r2SCAN + spin-orbit coupling gives As4GeTe7 (space group P-3m1, No. 164) (remark: The undoped crystal's own electrons and holes change the coefficient by 10 μV/K or more up to 10¹⁸ per cm³ at 300 K, up to 10¹⁹ at 600 K and up to 10²⁰ at 900 K, and the second set's often at heavier doping and lower temperature too. Those values, of which some even have their sign reversed, hang on the gap, and on giving electrons and holes the same relaxation time. r2SCAN usually makes a gap too narrow) a undoped conductivity over relaxation time (a, 300 K) of 0.18 ×10¹⁸ per Ω m s and a undoped conductivity over relaxation time (a, 600 K) of 1.8 ×10¹⁸ per Ω m s.
r2SCAN + spin-orbit coupling gives stannite copper cadmium tin sulfide (space group I-42m, No. 121) (remark: The undoped crystal's own electrons and holes change the coefficient by 10 μV/K or more up to 10¹⁸ per cm³ at 300 K, up to 10¹⁹ at 600 K and up to 10²⁰ at 900 K, and the second set's often at heavier doping and lower temperature too. Those values, of which some even have their sign reversed, hang on the gap, and on giving electrons and holes the same relaxation time. r2SCAN usually makes a gap too narrow. HSE06 gives these bands a gap of 1.07 eV) a undoped conductivity over relaxation time (a, 300 K) of 0.0078 ×10¹⁸ per Ω m s, a undoped conductivity over relaxation time (a, 600 K) of 0.30 ×10¹⁸ per Ω m s, a undoped conductivity over relaxation time (a, 900 K) of 1.2 ×10¹⁸ per Ω m s, a undoped conductivity over relaxation time (c, 300 K) of 0.010 ×10¹⁸ per Ω m s, a undoped conductivity over relaxation time (c, 600 K) of 0.38 ×10¹⁸ per Ω m s and a undoped conductivity over relaxation time (c, 900 K) of 1.4 ×10¹⁸ per Ω m s.
r2SCAN + spin-orbit coupling predicts that Ca6Te5Se (space group C2/m) has a undoped conductivity over relaxation time (900 K) of 0.00023 ×10¹⁸ per Ω m s.
r2SCAN + spin-orbit coupling gives As2Se2S (space group C2/m) (remark: The undoped crystal's own electrons and holes change the coefficient by 10 μV/K or more up to 10¹⁸ per cm³ at 600 K and up to 10¹⁹ at 900 K, and the second set's often at heavier doping and lower temperature too. Those values, of which some even have their sign reversed, hang on the gap, and on giving electrons and holes the same relaxation time. r2SCAN usually makes a gap too narrow. HSE06 gives these bands a gap of 1.08 eV) a undoped conductivity over relaxation time (best conducting, 600 K) of 0.012 ×10¹⁸ per Ω m s, a undoped conductivity over relaxation time (best conducting, 900 K) of 0.28 ×10¹⁸ per Ω m s, a undoped conductivity over relaxation time (second, 600 K) of 0.0056 ×10¹⁸ per Ω m s, a undoped conductivity over relaxation time (second, 900 K) of 0.11 ×10¹⁸ per Ω m s, a undoped conductivity over relaxation time (third, 600 K) of 0.00089 ×10¹⁸ per Ω m s and a undoped conductivity over relaxation time (third, 900 K) of 0.022 ×10¹⁸ per Ω m s.
HSE06 + spin-orbit coupling gives Bi2GeSe4 (space group R3m, No. 160) a undoped conductivity over relaxation time (a, 300 K) of 1.6 ×10¹⁸ per Ω m s, a undoped conductivity over relaxation time (a, 600 K) of 4.9 ×10¹⁸ per Ω m s, a undoped conductivity over relaxation time (a, 900 K) of 8.7 ×10¹⁸ per Ω m s, a undoped conductivity over relaxation time (c, 300 K) of 0.70 ×10¹⁸ per Ω m s, a undoped conductivity over relaxation time (c, 600 K) of 1.6 ×10¹⁸ per Ω m s and a undoped conductivity over relaxation time (c, 900 K) of 2.5 ×10¹⁸ per Ω m s.
r2SCAN + spin-orbit coupling gives copper indium sulfide (space group R3m, No. 160) (remark: The undoped crystal's own electrons and holes change the coefficient by 10 μV/K or more up to 10²⁰ per cm³ at 300 K, up to 10²⁰ at 600 K and up to 10²¹ at 900 K, and the second set's often at heavier doping and lower temperature too. Those values, of which some even have their sign reversed, hang on the overlap, and on giving electrons and holes the same relaxation time. r2SCAN can close a real gap. HSE06 gives these bands a gap of 0.02 eV) a undoped conductivity over relaxation time (300 K) of 6.1 ×10¹⁸ per Ω m s, a undoped conductivity over relaxation time (600 K) of 11 ×10¹⁸ per Ω m s and a undoped conductivity over relaxation time (900 K) of 17 ×10¹⁸ per Ω m s.
HSE06 + spin-orbit coupling gives Au2K2P2Se6 (space group C2/m, No. 12) a undoped conductivity over relaxation time (900 K) of 0.00021 ×10¹⁸ per Ω m s.
HSE06 + spin-orbit coupling predicts that BaCuAs (space group P63/mmc) has a undoped conductivity over relaxation time (300 K) of 0.19 ×10¹⁸ per Ω m s, a undoped conductivity over relaxation time (600 K) of 1.3 ×10¹⁸ per Ω m s and a undoped conductivity over relaxation time (900 K) of 3.4 ×10¹⁸ per Ω m s.
r2SCAN + spin-orbit coupling gives InSiTe3 (space group C2/m, No. 12) (remark: The undoped crystal's own electrons and holes change the coefficient by 10 μV/K or more up to 10¹⁸ per cm³ at 600 K and up to 10¹⁹ at 900 K, and the second set's often at heavier doping and lower temperature too. Those values, of which some even have their sign reversed, hang on the gap, and on giving electrons and holes the same relaxation time. r2SCAN usually makes a gap too narrow. HSE06 gives these bands a gap of 0.91 eV) a undoped conductivity over relaxation time (best conducting, 600 K) of 0.016 ×10¹⁸ per Ω m s, a undoped conductivity over relaxation time (best conducting, 900 K) of 0.25 ×10¹⁸ per Ω m s, a undoped conductivity over relaxation time (second, 600 K) of 0.012 ×10¹⁸ per Ω m s, a undoped conductivity over relaxation time (second, 900 K) of 0.18 ×10¹⁸ per Ω m s, a undoped conductivity over relaxation time (third, 600 K) of 0.0072 ×10¹⁸ per Ω m s and a undoped conductivity over relaxation time (third, 900 K) of 0.13 ×10¹⁸ per Ω m s.
r2SCAN + spin-orbit coupling predicts that silver selenate (space group Fddd, No. 70) (remark: The undoped crystal's own electrons and holes change the coefficient by 10 μV/K or more up to 10¹⁸ per cm³ at 600 K and up to 10¹⁹ at 900 K, and the second set's often at heavier doping and lower temperature too. Those values, of which some even have their sign reversed, hang on the gap, and on giving electrons and holes the same relaxation time. r2SCAN usually makes a gap too narrow. HSE06 gives these bands a gap of 2.16 eV) has a undoped conductivity over relaxation time (600 K) of 0.0028 ×10¹⁸ per Ω m s and a undoped conductivity over relaxation time (900 K) of 0.084 ×10¹⁸ per Ω m s.
HSE06 + spin-orbit coupling predicts that WZ indium phosphide has a undoped conductivity over relaxation time (a, 900 K) of 0.00048 ×10¹⁸ per Ω m s and a undoped conductivity over relaxation time (c, 900 K) of 0.00056 ×10¹⁸ per Ω m s.
HSE06 + spin-orbit coupling gives Ca3Sb4Sr2 (space group P2_1/c, No. 14) a undoped conductivity over relaxation time (best conducting, 300 K) of 0.00052 ×10¹⁸ per Ω m s, a undoped conductivity over relaxation time (best conducting, 600 K) of 0.19 ×10¹⁸ per Ω m s, a undoped conductivity over relaxation time (best conducting, 900 K) of 1.6 ×10¹⁸ per Ω m s, a undoped conductivity over relaxation time (second, 300 K) of 0.00038 ×10¹⁸ per Ω m s, a undoped conductivity over relaxation time (second, 600 K) of 0.14 ×10¹⁸ per Ω m s and a undoped conductivity over relaxation time (second, 900 K) of 1.2 ×10¹⁸ per Ω m s.